| Formula | Symmetry | Theory | Result |
|---|---|---|---|
| Ti4TaC5 | I4/m | r2SCAN meta-GGA | elastic constant (C16) 4.9 GPa |
| AcSeF | P6_3/mmc | r2SCAN meta-GGA | elastic constant (C11) 157 GPa; elastic constant (C12) 71.9 GPa; elastic constant (C13) 40.8 GPa; elastic constant (C33) 107 GPa; elastic constant (C44) 42.8 GPa |
| WOF3 | P212121 | r²SCAN+U and HSE06 | elastic constant (C44) 35.7 GPa; elastic constant (C55) 40.4 GPa; elastic constant (C66) 24.0 GPa |
| Dy2(SO3)2(SO4)·2H2O | C2/c | r2SCAN meta-GGA | elastic constant (C11) 128 GPa; elastic constant (C12) 35.9 GPa; elastic constant (C13) 28.2 GPa; elastic constant (C22) 143 GPa; elastic constant (C23) 33.4 GPa; elastic constant (C33) 135 GPa |
| CoGe4 | I4/mmm | r2SCAN meta-GGA | elastic constant (C11) 168 GPa; elastic constant (C33) 263 GPa; elastic constant (C44) 67.1 GPa |
| BaTi4O9 | Pmmn | r2SCAN meta-GGA | elastic constant (C11) 296 GPa; elastic constant (C12) 122 GPa; elastic constant (C13) 108 GPa; elastic constant (C22) 239 GPa; elastic constant (C23) 86.1 GPa; elastic constant (C33) 237 GPa |
| HfCo5 | F-43m | r2SCAN meta-GGA | elastic constant (C11) 235 GPa; elastic constant (C12) 153 GPa; elastic constant (C44) 97.5 GPa |
| Ba2Mn(BO3)2 | C2/m | r²SCAN+U | elastic constant (C44) 16.1 GPa; elastic constant (C55) 26.2 GPa; elastic constant (C66) 58.9 GPa; elastic constant (C15) 10.0 GPa; elastic constant (C25) 4.0 GPa; elastic constant (C35) 2.3 GPa |
| La2Zn2Al3 | C2/m | r2SCAN meta-GGA | elastic constant (C44) 30.2 GPa; elastic constant (C55) 39.1 GPa; elastic constant (C66) 61.1 GPa; elastic constant (C15) 12.6 GPa; elastic constant (C25) -9.7 GPa; elastic constant (C35) -18.8 GPa |
| GeWO4 | C2/c | r²SCAN+U | elastic constant (C11) 214 GPa; elastic constant (C12) 34.1 GPa; elastic constant (C13) 101 GPa; elastic constant (C22) 72.4 GPa; elastic constant (C23) 56.9 GPa; elastic constant (C33) 206 GPa |
| Sr2AuZn | Amm2 | r2SCAN meta-GGA | elastic constant (C11) 56.6 GPa; elastic constant (C12) 26.6 GPa; elastic constant (C13) 25.5 GPa; elastic constant (C22) 45.2 GPa; elastic constant (C23) 25.9 GPa; elastic constant (C33) 42.9 GPa |
| Ag3(PF6)Cl2 | C2/m | r2SCAN meta-GGA | elastic constant (C46) 2.1 GPa |
| ErCuW2O8 | P-1 | r2SCAN meta-GGA | elastic constant (C24) 5.5 GPa; elastic constant (C25) 12.4 GPa; elastic constant (C26) -40.7 GPa; elastic constant (C34) 5.8 GPa; elastic constant (C35) -15.3 GPa; elastic constant (C36) -22.2 GPa |
| La2Al3Ge4 | Cmce | r2SCAN meta-GGA | elastic constant (C44) 58.2 GPa; elastic constant (C55) 45.4 GPa; elastic constant (C66) 42.5 GPa |
| Y6ZnS5 | C2/m | r2SCAN meta-GGA | elastic constant (C46) 22.6 GPa |
| La3Fe2Si2N3 | I4/mmm | r2SCAN meta-GGA | elastic constant (C11) 191 GPa; elastic constant (C12) 110 GPa; elastic constant (C13) 84.1 GPa; elastic constant (C33) 288 GPa; elastic constant (C44) 73.4 GPa; elastic constant (C66) 80.0 GPa |